Calculated properties

With r2SCAN, we obtain for Ag2PbCu2Pd2O8 (Fmmm) a unit cell volume of 885.0 Å³ and a number of atoms in the cell of 60.

With PBEsol, we obtain for SrGa2H2 (P-3m1) a unit cell volume (5 atoms) of 75.22 Å³ and a volume per atom of 15.04 Å³.

Calculations on HfSc5Ru8In2 (P2/m) with PET-OMat-S (machine-learned potential) yield a cell volume (Z = 1) of 266.7 Å³ and a volume per atom of 16.67 Å³.

Calculations on Pb2ZrHfO6 (P4mm) with LDA yield a unit cell volume of 138.4 Å³ and a number of formula units Z of 1.

Calculations on PtCoCu2Al6 (P3m1) with MACE-MPA-0 (machine-learned potential) yield a cell volume (10 atoms) of 148.0 Å³ and a volume per atom of 14.80 Å³.

Calculations on Li4Zn3CdAs4 (P-43m) with PBEsol yield a unit cell volume of 213.2 Å³, a number of formula units Z of 1 and a volume per atom of 17.76 Å³.

Calculations on Ag2CuSnSe4 (I-4) with r2SCAN yield a unit cell volume of 407.6 Å³, a number of formula units Z of 2 and a volume per atom of 25.48 Å³.

With PET-OMat-S (machine-learned potential), we obtain for SrZnIn2Sn (I4mm) a cell volume V of 276.1 Å³ and a number of formula units Z of 2.

Calculations on Mg2AgSn2 (I41/amd) with PET-OMat-S (machine-learned potential) yield a unit-cell volume of 484.7 Å³ and a number of atoms in the cell of 20.

With r2SCAN, we obtain for Ga2Al2N3As (Cmm2) a unit cell volume of 214.5 Å³, a number of formula units Z of 2 and a volume per atom of 13.41 Å³.

With r2SCAN+rVV10, we obtain for Li2Ca2SiTe (Pmc2_1) a volume of the unit cell of 274.4 Å³, a number of formula units Z of 2 and a volume per atom of 22.87 Å³.

With PBEsol, we obtain for germanium ditelluride (GeTe2) (Pbcn) a volume of the unit cell (Z = 4) of 346.0 Å³.

Calculations on GeSiO4 (C222_1) with MACE-MPA-0 (machine-learned potential) yield a cell volume V of 786.3 Å³ and a number of formula units Z of 8.

With r2SCAN, we obtain for Ba2Pd6SnAs (R-3m) a volume of the unit cell (hexagonal axes) of 689.7 Å³, a number of formula units Z of 3 and a volume per atom of 22.99 Å³.

With MACE-MPA-0 (machine-learned potential), we obtain for magnesium dititanate (MgTi2O5) (Pmmn) a unit cell volume of 202.2 Å³ and a number of formula units Z of 2.

With LAK, we obtain for Hf (Im-3m) a volume of the unit cell (2 atoms) of 46.91 Å³ and a volume per atom of 23.46 Å³.

With r2SCAN, we obtain for BaMn4F12 (P4/mmm) a cell volume V of 258.9 Å³, a number of atoms in the cell of 17 and a volume per atom of 15.23 Å³.

Calculations on MgCu2O3 (Pmmn) with PBE yield a unit cell volume (Z = 2) of 125.4 Å³.

Calculations on LaAgZnSb2 (P3m1) with PBEsol yield a unit cell volume (Z = 1) of 130.2 Å³ and a volume per atom of 26.04 Å³.

With PBEsol, we obtain for NbTa2Ge2Si4 (Fmm2) a unit-cell volume (Z = 4) of 537.3 Å³ and a volume per atom of 14.92 Å³.

With SevenNet-0 (machine-learned potential), we obtain for double perovskite Ba2CaIrO6 a unit cell volume of 606.5 Å³ and a number of formula units Z of 4.

With r2SCAN, we obtain for Li10Ge5IrO18 (P2/c) a unit-cell volume (Z = 2) of 615.4 Å³.

With r2SCAN, we obtain for BeCu2SnSe4 (Aem2) a unit cell volume of 697.3 Å³ and a number of formula units Z of 4.

Calculations on 2H-silver with PBE+D3(BJ) yield a volume of the unit cell (2 atoms) of 33.80 Å³.

With PET-OMAD-S (machine-learned potential), we obtain for Rb2TiBr2Cl4 (I4/mmm) a unit cell volume (Z = 2) of 513.8 Å³.

Calculations on Sr2Rh3Mg (R-3m) with HSE06 yield a unit cell volume (hexagonal axes, Z = 3) of 358.9 Å³.

With rVV10, we obtain for C22H18B2 (P2_1/c) a cell volume (84 atoms) of 757.3 Å³.

With PET-OMat-S (machine-learned potential), we obtain for fluorite-type Al2Cu a unit-cell volume of 192.3 Å³ and a number of formula units Z of 4.

With PET-OMAD-S (machine-learned potential), we obtain for CsInSe2 (I4/mcm) a unit-cell volume of 515.0 Å³, a number of formula units Z of 4 and a volume per atom of 32.19 Å³.

With PET-OMat-S (machine-learned potential), we obtain for Na2HgO2 (I4/mmm) a cell volume V of 161.3 Å³, a number of atoms in the cell of 10 and a volume per atom of 16.13 Å³.

With PBE, we obtain for Lu2CdSe4 (Fd-3m) a unit cell volume of 1594 Å³ and a number of formula units Z of 8.

With MACE-MPA-0 (machine-learned potential), we obtain for In5AlP6 (Cm) a cell volume V of 614.1 Å³ and a number of atoms in the cell of 24.